Crystal & Symmetry & System & Method & Remark & Result & expt. \\
\hline
amorphous silicon yttrium oxide (Si₀.₇₇Y₀.₂₃O₁.₈₈₅) & - & - & a learned potential & - & density 2.847 g/cm3; atomic number density 68.472 atoms/nm³; average cation coordination number 4.507 & - \\
NaLiGeTeO₆ & #146 & - & hybrid DFT (HSE06) & - & density 4.584 g/cm3; average nearest-neighbor distance ⟨d_NN⟩ 1.939 angstrom; a 5.058 angstrom; c lattice constant 16.00 angstrom; average Ge-site bond length (6 nearest neighbors) 1.906 angstrom & - \\
tulameenite (FePt₂Cu) & - & - & DFT (r2SCAN) & - & density 15.45 g/cm3; energy above the convex hull of competing phases 39 meV/atom; atomisation energy per atom 5.27 eV per atom; electronic density of states at the Fermi level N(E_F) 0.52 per eV per atom & density = 15.21 g/cm³ (tulameenite, calculated from X-ray cell) \\
MgZnMnO4 & P4122 & - & r2SCAN+U & - & density 4.87 g/cm3; energy above the convex hull of competing phases -35 meV/atom & - \\
CrHfO5 & P21 & - & r2SCAN+rVV10 & - & density 5.97 g/cm3; energy above the convex hull of competing phases 18 meV/atom; atomisation energy per atom 6.14 eV per atom & - \\
orthorhombic FeSi₂ & - & - & DFT (r2SCAN) & - & density 5.08 g/cm3; energy above the convex hull of competing phases -100 meV/atom; atomisation energy per atom 4.95 eV per atom & density = 4.93 g/cm³ (β, orthorhombic, X-ray) \\
KNa2MnGa2O6(OH)4 & P1 & - & DFT (r2SCAN) & - & density 2.97 g/cm3; energy above the convex hull of competing phases 43 meV/atom; atomisation energy per atom 4.06 eV per atom & - \\
Co₅Al₄Ge & #166 & - & DFT (r2SCAN) & - & density 6.89 g/cm3; energy above the convex hull of competing phases 15 meV/atom; atomisation energy per atom 4.62 eV per atom; electronic density of states at the Fermi level N(E_F) 0.22 per eV per atom & - \\
Ti₅Re₃Cd₂ & #99 & - & r2SCAN+rVV10 & - & density 10.32 g/cm3; energy above the convex hull of competing phases 26 meV/atom; atomisation energy per atom 5.42 eV per atom; electronic density of states at the Fermi level N(E_F) 0.46 per eV per atom & - \\
ordered Sn₀.₅Ge₀.₅Se & #31 & - & r2SCAN+rVV10 & - & density 5.722 g/cm3; average nearest-neighbor distance ⟨d_NN⟩ 2.653 angstrom & - \\
Ti5Mn4Rh & P4/mmm & - & DFT (r2SCAN) & - & density 6.79 g/cm3 & - \\
Y₄InN₅ & #87 & - & DFT (PBEsol) & - & density 6.40 g/cm3; energy above the convex hull of competing phases 48 meV/atom & - \\
amorphous SiBAlYON (22.2 at.% Si, 8.6 at.% B, 6.6 at.% Al, 3.7 at.% Y, 31.2 at.% O and 27.7 at.% N) & - & - & r2SCAN+rVV10 & a learned potential made the glass & density 2.932 g/cm3; Young's modulus E 125.071 GPa; average cation coordination number 3.996; average bond length d_avg 1.768 angstrom; formation energy E_f -2.047 eV per atom & - \\
LaAl₂Si₂ & #164 & - & DFT (r2SCAN) & - & density 3.80 g/cm3; energy above the convex hull of competing phases -7 meV/atom; atomisation energy per atom 4.55 eV per atom; electronic density of states at the Fermi level N(E_F) 0.36 per eV per atom & - \\
PtIrBr₇ & #2 & - & r2SCAN+rVV10 & - & density 6.46 g/cm3; energy above the convex hull of competing phases 3 meV/atom; atomisation energy per atom 3.02 eV per atom & - \\
amorphous Hf-Ge-O (cation ratio Hf:Ge = 95:5) & - & - & r2SCAN+rVV10 & a learned potential made the glass & density 9.23 g/cm3 & - \\
Ru₆₃Cu & #42 & - & DFT (PBEsol) & - & density 12.55 g/cm3; energy above the convex hull of competing phases 17 meV/atom; electronic density of states at the Fermi level N(E_F) 0.79 per eV per atom & - \\
Cu₃AgSi₂S₂Se₄ & #1 & - & hybrid DFT (HSE06) & - & density 4.902 g/cm3; average nearest-neighbor distance ⟨d_NN⟩ 2.274 angstrom; a 6.280 angstrom; unit-cell edge length b 6.765 angstrom; c lattice constant 6.763 angstrom; average distance from Cu to its 4 nearest neighbors 2.424 angstrom & - \\
SrMg2Cl6 & P-31m & - & r2SCAN+rVV10 & - & density 2.59 g/cm3; energy above the convex hull of competing phases 18 meV/atom; atomisation energy per atom 3.94 eV per atom & - \\
NiCuAg3 & P4/nmm & - & DFT (r2SCAN) & - & density 10.03 g/cm3; energy above the convex hull of competing phases 123 meV/atom; atomisation energy per atom 3.31 eV per atom; electronic density of states at the Fermi level N(E_F) 0.47 per eV per atom & - \\
ScVO₄ & #3 & non-spin-polarized & DFT (r2SCAN) & - & density 4.15 g/cm3; atomisation energy per atom 6.38 eV per atom & ScVO4 (I41/amd): density = 3600 kg/m³ \\
Ba₃Sr₄Mg & #123 & - & DFT (r2SCAN) & - & density 2.93 g/cm3 & - \\
Mn₃FeSi₆ & #27 & - & DFT (r2SCAN) & - & density 5.23 g/cm3; energy above the convex hull of competing phases 168 meV/atom; atomisation energy per atom 4.36 eV per atom; electronic density of states at the Fermi level N(E_F) 0.18 per eV per atom & - \\
V₂AlN & #194 & - & r2SCAN+rVV10 & - & density 5.12 g/cm3; energy above the convex hull of competing phases 26 meV/atom; atomisation energy per atom 5.53 eV per atom; electronic density of states at the Fermi level N(E_F) 0.52 per eV per atom & - \\